Simulation summary

Co5Ir [C2/m]; hybrid DFT (HSE06) (remark: doubtful); unit cell volume (Z = 2) 148.9 Å³
Ir4Pt2Al3Co3 [I4/mmm]; DFT (PBEsol); unit cell volume 315.5 Å³; number of atoms in the cell 24
Mg7HgO8 [Pmmm]; PET-MAD-S 1.6 (machine-learned potential); volume of the unit cell 161.2 Å³; number of atoms in the cell 16
La2SbO5 [P2_1]; r2SCAN+rVV10; unit cell volume 496.6 Å³; number of formula units Z 4
ZrNiAl2 [Cmcm]; DFT (r2SCAN); cell volume V (16 atoms) 250.2 Å³; volume per atom 15.64 Å³
CuAsO4 [I4_1md]; DFT (r2SCAN); unit cell volume (Z = 4) 229.0 Å³
Cu3Si [P6_3/mmc]; MACE-MPA-0 (machine-learned potential); conventional cell volume 96.43 Å³; number of atoms in the cell 8
cubic SrMoO3 [Pm-3m]; DFT (r2SCAN); volume of the unit cell 63.35 Å³; number of atoms in the cell 5
Li11BiO8 [C2/c]; DFT (r2SCAN); unit cell volume (80 atoms) 721.6 Å³
C8H16MnN8O6 [P21/c]; r2SCAN+rVV10; cell volume V (Z = 2) 735.5 Å³
NbTa2W5 [Pm]; DFT (PBEsol); unit cell volume (8 atoms) 130.1 Å³; volume per atom 16.26 Å³
Cu2HgGeTe2SSe [Cm]; DFT (r2SCAN); unit cell volume 400.5 Å³; number of formula units Z 2
CS2 [P-3m1]; DFT-LDA; unit cell volume 39.96 Å³; number of formula units Z 1
KMgAs [P4/nmm]; DFT (PBE); volume of the conventional unit cell 164.8 Å³; number of formula units Z 2
HfTe2 [P-3m1]; PBE+D3(BJ); unit cell volume (3 atoms) 85.62 Å³
W3MnC4 [P-6m2]; DFT (PBEsol); unit cell volume 77.68 Å³; number of atoms in the cell 8; volume per atom 9.710 Å³
Mn2Pt9Zn [P4/mmm]; DFT (r2SCAN); cell volume 178.6 Å³; number of formula units Z 1
LuSeF [P-6m2]; r2SCAN+D3(BJ); cell volume V 51.28 Å³; number of formula units Z 1
Na4OBrI [I4mm]; DFT (r2SCAN); cell volume 322.1 Å³; number of formula units Z 2
FeSnSe3 [P-1]; HSE06+D3; unit cell volume 222.8 Å³; number of atoms in the cell 10
Ti6AgAl [P-6m2]; DFT (PBEsol); unit cell volume (8 atoms) 130.8 Å³
V6GaAl5 [C2/m]; PET-OMAD-S (machine-learned potential) (remark: doubtful: it relaxed to a cell whose proportions differ from the given one's by over 8%); volume of the unit cell 330.3 Å³; number of formula units Z 2
Rb2O3(ClO4) [Imm2]; DFT (r2SCAN); volume of the conventional unit cell (Z = 2) 334.4 Å³; volume per atom 16.72 Å³
CsRbV2F6 [Fm-3m]; r2SCAN+U; unit cell volume 608.4 Å³; number of formula units Z 4